Formula  Space group  Functional  Result
tetragonal Ag$_{2}$MgCa$_{3}$  P4/mmm  DFT-PBEsol  bulk modulus 34 GPa
tetragonal CoYBN  P4/nmm  DFT-r2SCAN  mean interband ε2 from 800 to 2500 nm 23